First-principles data

LaCdAsO (P4/nmm, no. 129) | r2SCAN | As 4s orbital occupancy per atom 1.8 | VBM-referenced center of mass of the occupied As 4s partial DOS -10.55 eV | As 4p orbital occupancy per atom 4.4 | VBM-referenced center of mass of the occupied As 4p partial DOS -2.26 eV | O 2p orbital occupancy per atom 4.7 | VBM-referenced center of mass of the occupied O 2p partial DOS -3.75 eV
CrMo2Te2Se4 (Pc, no. 7) | r2SCAN+rVV10 | Cr 3d orbital occupancy per atom 5.1 | DOS-weighted average of E − EF over occupied Cr 3d states -2.08 eV | Mo 4d orbital occupancy per atom 5.2 | DOS-weighted average of E − EF over occupied Mo 4d states -3.33 eV | Te 5s orbital occupancy per atom 1.8 | DOS-weighted average of E − EF over occupied Te 5s states -11.46 eV
Hf3Rh2CuGaAl2 (Amm2, no. 38) | r2SCAN | Hf 5d orbital occupancy per atom 3.0 | DOS-weighted average of E − EF over occupied Hf 5d states -2.77 eV | Rh 4d orbital occupancy per atom 8.3 | DOS-weighted average of E − EF over occupied Rh 4d states -3.20 eV | Cu 3d orbital occupancy per atom 9.6 | DOS-weighted average of E − EF over occupied Cu 3d states -4.09 eV
Ru2MnAl (P4/mmm, no. 123) | r2SCAN | Ru 4d orbital occupancy per atom 7.5 | DOS-weighted average of E − EF over occupied Ru 4d states -2.55 eV | Mn 3d orbital occupancy per atom 5.5 | DOS-weighted average of E − EF over occupied Mn 3d states -2.71 eV | Al 3p orbital occupancy per atom 2.1 | DOS-weighted average of E − EF over occupied Al 3p states -3.77 eV